DFT results

Crystal & Symmetry & Method & Remark & Result \\
\hline
hexagonal niobium diboride (10-11)/cubic cesium lead bromide (100) & - & r2SCAN+rVV10 & this method failed a lab check: work of separation & work of separation per unit area 0.714 J/m^2 \\
Nb3SeBr6Cl & P3m1 & r2SCAN+rVV10 & - & exfoliation energy normalised by in-plane area 16.3 meV Å⁻²; energy per atom required to isolate a layer from the bulk 64 meV/atom; vacuum level shift ΔE_vac across the layer 0.67 eV; single-layer thickness (outermost atoms, center to center) 3.59 angstrom; relaxation strain of the exfoliated layer 0.0 % \\